Computed values

crystal; symmetry; functional; absolute c-axis piezoelectric strain coefficient d33 [pC/N]
Cd5OS4; Cmc2_1; r2SCAN+rVV10, for one domain at 0 K; 15.7